According to HSE06, ordered AlSb0.25As0.75 (space group No. 4) has a cell volume (16 atoms) of 357.9 Å³ and a volume per atom of 22.37 Å³.
At the r²SCAN+rVV10 level, GaUBr6 (space group No. 12) shows a cell volume (16 atoms) of 545.0 Å³ and a volume per atom of 34.06 Å³.
According to PBE, NaMgPt2 (space group No. 123) has a cell volume (4 atoms) of 68.36 Å³ and a volume per atom of 17.09 Å³.
At the r2SCAN level, Nb2W (space group No. 12) shows a cell volume of 103.2 Å³ and a number of atoms in the cell of 6.
According to WC, RbLiCdF6 (space group No. 149) has a cell volume (Z = 1) of 155.6 Å³.
At the r2SCAN level, WRu2Pt (space group No. 63) shows a cell volume (16 atoms) of 229.4 Å³.
At the MACE-MPA-0 (machine-learned potential) level, VTaB2 (space group No. 187) shows a cell volume (Z = 1) of 53.25 Å³.
At the r2SCAN level, SrPH (space group No. 11) shows a cell volume (6 atoms) of 125.8 Å³ and a volume per atom of 20.97 Å³.
According to r2SCAN, NaAgAs2S4 (space group No. 1) has a cell volume of 179.8 Å³, a number of atoms in the cell of 8 and a volume per atom of 22.48 Å³.
According to r2SCAN, Mg15ZrSi16O48 (space group No. 35) has a cell volume of 1322 Å³ and a number of atoms in the cell of 160.
At the r2SCAN level, Pb4Se5S (space group No. 12) (remark: doubtful: it relaxed to a cell whose proportions differ from the given one's by over 8%) shows a cell volume of 614.9 Å³ and a number of formula units Z of 2.
At the r2SCAN level, Ru6CoAg (space group No. 200) shows a cell volume of 112.1 Å³ and a number of formula units Z of 1.